First-principles data

r²SCAN+rVV10 predicts that trigonal Ga2 Mg2 S1 Se4 (P-3m1, no. 164) has an energy per unit area required to peel a layer from the bulk of 15.9 meV Å⁻², an exfoliation energy per atom of 23 meV atom⁻¹, a single-layer ionisation potential of 5.30 eV, a χ (monolayer) of 3.92 eV and a layer thickness z_max − z_min from atomic coordinates of 12.59 Å.
r²SCAN+rVV10 predicts that trigonal Co2 Pd1 Te6 (P-31m, no. 162) has an energy per unit area required to peel a layer from the bulk of 38.7 meV Å⁻².
r²SCAN+rVV10 gives rhombohedral Ca3 I8 Mg1 (R-3m, no. 166) an energy per unit area required to peel a layer from the bulk of 10.4 meV Å⁻², an exfoliation energy per atom of 58 meV atom⁻¹, an exfoliation energy E_exf referenced to a more stable stacking sequence of 10.6 meV Å⁻² and a single-layer ionisation potential of 6.94 eV.
r²SCAN+rVV10 gives Ba2CaRh (Immm) an energy per unit area required to peel a layer from the bulk of 31.2 meV Å⁻².